DFT results

According to r²SCAN, CoNiPd in I4mm has an energy above hull of 65 meV/atom, a cohesive energy of 4.45 eV/atom, a states at Fermi level of 0.74 per eV per atom, an unenhanced Sommerfeld coefficient of 5.22 mJ/(mol K²) and a density of 10.17 g/cm³.
At the r²SCAN level, HfZrCo4B4 in P4/mmm shows an energy above hull of 19 meV/atom, a cohesive energy of 6.19 eV/atom, a states at Fermi level of 0.32 per eV per atom, an unenhanced Sommerfeld coefficient of 7.4 mJ/(mol K²), a density of 9.01 g/cm³ and a formation energy with spin-orbit coupling of -0.622 eV/atom.
According to r²SCAN, Hf3PdAl3Ge2 in P-62m has an energy above hull of 95 meV/atom, a cohesive energy of 5.24 eV/atom, a states at Fermi level of 0.48 per eV per atom, an unenhanced Sommerfeld coefficient of 10.17 mJ/(mol K²), a density of 9.38 g/cm³ and a formation energy with spin-orbit coupling of -0.611 eV/atom.
At the PBEsol+DMFT level, the RhPdNiAl(1 1 0) surface in F-43m (4.2 Å thick layer) shows an electronic heat capacity coefficient γ of 45.92 mJ/(mol K²).
At the r²SCAN level, Cu2InGaO4 in P-3m1 shows a vibrational entropy (50 K) of 17.6 J/(mol K), a vibrational entropy (100 K) of 55.2 J/(mol K), a vibrational entropy (200 K) of 125.6 J/(mol K), a vibrational entropy (298 K) of 183.2 J/(mol K), a vibrational entropy (600 K) of 304.8 J/(mol K) and a vibrational entropy (1000 K) of 403.2 J/(mol K).
According to r²SCAN, Cs2Tl3Sb in C2/c has an energy above hull of 24 meV/atom, a cohesive energy of 1.99 eV/atom, a states at Fermi level of 0.36 per eV per atom, an unenhanced Sommerfeld coefficient of 5.10 mJ/(mol K²), a density of 6.31 g/cm³ and a formation energy with spin-orbit coupling of -0.326 eV/atom.
At the PBEsol+DMFT level, Ti2VSi2 in P4/mbm shows an electronic heat capacity coefficient γ of 7.750 mJ/(mol K²).
At the r²SCAN level, BaPd2Sn2 in P2_1/m shows an energy above hull of 0.0 meV/atom, a cohesive energy of 4.10 eV/atom, a states at Fermi level of 0.49 per eV per atom, an unenhanced Sommerfeld coefficient of 5.80 mJ/(mol K²), a density of 7.96 g/cm³ and a formation energy with spin-orbit coupling of -0.748 eV/atom.
According to r²SCAN, E-Mg3Cr2Al18 has an energy above hull of 0.0 meV/atom, a cohesive energy of 3.43 eV/atom, a states at Fermi level of 0.31 per eV per atom, an unenhanced Sommerfeld coefficient of 17.0 mJ/(mol K²) and a density of 2.94 g/cm³. In the lab, Mg3Cr2Al18 (Fd-3m) shows a density of 2.86 g/cm³ (X-ray diffraction).
According to r2SCAN+rVV10, LiHgBi in F-43m has an energy above hull of 26 meV/atom, a cohesive energy of 1.89 eV/atom, a states at Fermi level of 0.12 per eV per atom, an unenhanced Sommerfeld coefficient of 0.84 mJ/(mol K²), a density of 8.89 g/cm³ and a formation energy with spin-orbit coupling of -0.292 eV/atom.
According to a learned potential, harmonic, at constant volume, without any electrons' part, on a structure that the potential relaxed and DFT didn't, Ca2ZnAs2 in Cmc2_1 (element: Zn) has a harmonic heat capacity at 298 K by a learned potential of 118.0 J/(mol K).
According to r²SCAN, YPtZn11 in C2/m has an energy above hull of 25 meV/atom, a cohesive energy of 2.31 eV/atom, a states at Fermi level of 0.32 per eV per atom, an unenhanced Sommerfeld coefficient of 9.9 mJ/(mol K²), a density of 8.39 g/cm³ and a formation energy with spin-orbit coupling of -0.310 eV/atom.
According to r²SCAN, Y3ZrAs4 in Cmmm has an energy above hull of 16 meV/atom, a cohesive energy of 5.37 eV/atom, a states at Fermi level of 0.23 per eV per atom, an unenhanced Sommerfeld coefficient of 4.32 mJ/(mol K²) and a density of 5.84 g/cm³.
According to r²SCAN, Sc3As in Pnma has an energy above hull of 7 meV/atom, a cohesive energy of 4.56 eV/atom, a states at Fermi level of 0.53 per eV per atom, an unenhanced Sommerfeld coefficient of 4.96 mJ/(mol K²) and a density of 4.00 g/cm³.
According to r²SCAN, La3Au2Al7 in R-3m has an energy above hull of 47 meV/atom, a cohesive energy of 4.29 eV/atom, a states at Fermi level of 0.44 per eV per atom, an unenhanced Sommerfeld coefficient of 12.4 mJ/(mol K²), a density of 6.58 g/cm³ and a formation energy with spin-orbit coupling of -0.651 eV/atom.
At the r²SCAN level, BiScIrO6 in P-31c shows a vibrational entropy (50 K) of 19.8 J/(mol K), a vibrational entropy (100 K) of 58.5 J/(mol K), a vibrational entropy (200 K) of 132.3 J/(mol K), a vibrational entropy (298 K) of 196.2 J/(mol K), a vibrational entropy (600 K) of 333.0 J/(mol K) and a vibrational entropy (1000 K) of 442.8 J/(mol K).